First-principles data

CuLi11Nb4O48Te8Zr4 in P1, #1 / r2SCANh / magnetic moment 0.00 μB per formula unit
ZnFe2O2F4 in C2/m / r2SCAN+rVV10 / total magnetic moment 5.00 μB/formula unit
BiO3Ti in Pm-3m, #221 / DFT (PBE) / total spin moment 0.15 μB per formula unit
Na2Te2 in Pbam, #55 / r2SCAN+rVV10 / magnetic moment 0.00 μB per formula unit
O8RbSe2Tl in P321, #150 / r2SCAN meta-GGA / total spin moment per formula unit 0.00 μB
GeS3 in I212121 / r2SCAN+rVV10 / total moment μ_tot 0.00 μB per formula unit
FePd3Pt12 in P4/mmm / r2SCAN meta-GGA / magnetic moment per formula unit 7.38 μB
VO(PO4) in P4/n / r2SCAN meta-GGA / magnetic moment per formula unit 0.00 μB
AuCeSb in P63/mmc, #194 / r2SCAN+rVV10 / total spin moment 1.57 μB per formula unit
CrO6Sr2Zr in P4/mmm, #123 / DFT (PBE) (remark: another spin order may be lower) / total moment μ_tot 2.0 μB per formula unit
RhTe in Fm-3m / r2SCAN meta-GGA / magnetic moment 0.00 μB per formula unit
NiPd2Tc3 in P21/m, #11 / r2SCAN meta-GGA / total magnetic moment 0.00 μB per formula unit
B4F3HO5 in Pc, #7 / r2SCAN meta-GGA / magnetic moment per formula unit 0.00 μB
Ba15Hf4O48PbTi12 in Cm, #8 / HSE06 hybrid DFT / total spin moment per formula unit 0.00 μB
NTi3Zn3 in Fd-3m, #227 / r2SCAN meta-GGA (remark: the magnetic order is undecided) / magnetic moment 0.00 μB/formula unit
Co6Pa7Th2 in R-3, #148 / r2SCAN meta-GGA / magnetic moment 0.00 μB/formula unit
Na3LiBe2F8 in C2/m / r2SCAN meta-GGA / net moment 0.00 μB/formula unit
AsRuV in Pnma, #62 / r2SCAN meta-GGA / total magnetic moment per formula unit 0.00 μB
Co3Fe in P4/mmm, #123 / DFT (PBE) / total magnetic moment 7.20 μB per formula unit
Na2S2 in Immm / r2SCAN meta-GGA / magnetic moment 0.00 μB/formula unit
Br6K2Mo in R-3, #148 / PBEsol+SOC (remark: another spin order may be lower) / total spin moment 1.99 μB/formula unit
CaFe2Al3 in P4/mmm / r2SCAN meta-GGA (remark: another spin order may be lower) / net magnetic moment 4.55 μB/formula unit
CsPb3Bi in I4mm / r2SCAN+rVV10 / magnetic moment 0.00 μB per formula unit
InSbTi6 in Pm-3, #200 / DFT (PBEsol) / total magnetic moment 0.00 μB/formula unit